Calculated properties

According to DFT-r2SCAN, KCaBO₃ (C2/m) has a principal component of the electric field gradient at the calcium site of 2.70 ×10²¹ V/m², a η of the EFG at Ca of 0.10, a Ca quadrupolar coupling constant C_Q (absolute value) of 2.66 MHz, a Ca NQR frequency ν_NQR (highest line) of 0.569 MHz, a principal component of the electric field gradient at the boron site of 2.65 ×10²¹ V/m² and a η of the EFG at B of 0.02. According to DFT-r2SCAN, Y₂AlGe₃ (Pnma) has a principal component of the electric field gradient at the aluminum site of 0.94 ×10²¹ V/m², a η of the EFG at Al of 0.07, an Al quadrupolar coupling constant C_Q (absolute value) of 3.32 MHz and an Al NQR frequency ν_NQR (highest line) of 0.994 MHz. At the DFT-r2SCAN level, Y₂Fe₁₇N₃ (P6₃/mmc) shows a principal component of the electric field gradient at the nitrogen site of -1.73 ×10²¹ V/m², a η of the EFG at N of 0.09, a N quadrupolar coupling constant C_Q (absolute value) of 0.857 MHz and a N NQR frequency ν_NQR (highest line) of 0.661 MHz. At the r2SCAN+rVV10 level, Rb₂CuAuS₂ (C2/m) shows a principal component of the electric field gradient at the rubidium site of 1.35 ×10²¹ V/m², a η of the EFG at Rb of 0.39, a Rb quadrupolar coupling constant C_Q (absolute value) of 4.36 MHz, a Rb NQR frequency ν_NQR (highest line) of 2.23 MHz, a principal component of the electric field gradient at the copper site of -8.22 ×10²¹ V/m² and a η of the EFG at Cu of 0.29. According to DFT-r2SCAN, Y₅RuRh₄ (P4/mmm) has a principal component of the electric field gradient at the ruthenium site of 2.80 ×10²¹ V/m², a η of the EFG at Ru of 0.00, a Ru quadrupolar coupling constant C_Q (absolute value) of 31.1 MHz and a Ru NQR frequency ν_NQR (highest line) of 9.33 MHz. At the DFT-r2SCAN level, VCr2Pt9 (P4/mmm) shows a principal component of the electric field gradient at the vanadium site of -1.72 ×10²¹ V/m², a η of the EFG at V of 0.00, a V quadrupolar coupling constant C_Q (absolute value) of 2.16 MHz, a V NQR frequency ν_NQR (highest line) of 0.463 MHz, a principal component of the electric field gradient at the chromium site of -0.30 ×10²¹ V/m² and a η of the EFG at Cr of 0.00. According to DFT-r2SCAN, GdYO₂ (P6₃/mmc) has a principal component of the electric field gradient at the gadolinium site of -49.1 ×10²¹ V/m², a η of the EFG at Gd of 0.01, a Gd quadrupolar coupling constant C_Q (absolute value) of 1508 MHz, a Gd NQR frequency ν_NQR (highest line) of 754 MHz, a principal component of the electric field gradient at the yttrium site of 10.6 ×10²¹ V/m² and a η of the EFG at Y of 0.02. According to DFT-r2SCAN, SrLaZn4 (P6/mmm) has a principal component of the electric field gradient at the strontium site of -4.52 ×10²¹ V/m², a η of the EFG at Sr of 0.00, a Sr quadrupolar coupling constant C_Q (absolute value) of 33.3 MHz, a Sr NQR frequency ν_NQR (highest line) of 5.55 MHz, a principal component of the electric field gradient at the lanthanum site of 5.32 ×10²¹ V/m² and a η of the EFG at La of 0.00. According to DFT-r2SCAN, Ba₂Ir₂Sn (C2/c) has a principal component of the electric field gradient at the barium site of 17.4 ×10²¹ V/m², a η of the EFG at Ba of 0.96, a Ba quadrupolar coupling constant C_Q (absolute value) of 99.3 MHz, a Ba NQR frequency ν_NQR (highest line) of 56.8 MHz, a principal component of the electric field gradient at the tin site of -12.6 ×10²¹ V/m² and a η of the EFG at Sn of 0.08. At the r2SCAN+U level, RbPbNpCl₆ (P3̄1c) shows a principal component of the electric field gradient at the chlorine site of -4.29 ×10²¹ V/m², a η of the EFG at Cl of 0.71, a Cl quadrupolar coupling constant C_Q (absolute value) of 8.48 MHz and a Cl NQR frequency ν_NQR (highest line) of 4.59 MHz. At the r2SCAN+U level, CrPO₄ (chromium(III) phosphate) (Pnma) shows a principal component of the electric field gradient at the chromium site of -7.45 ×10²¹ V/m², a η of the EFG at Cr of 0.74, a Cr quadrupolar coupling constant C_Q (absolute value) of 27.0 MHz, a Cr NQR frequency ν_NQR (highest line) of 14.7 MHz, a principal component of the electric field gradient at the phosphorus site of -1.88 ×10²¹ V/m² and a η of the EFG at P of 0.68. According to r2SCAN+rVV10, AgIn₃As₂Te₂ (P4̄m2) has a principal component of the electric field gradient at the tellurium site of -29.9 ×10²¹ V/m² and a η of the EFG at Te of 0.32.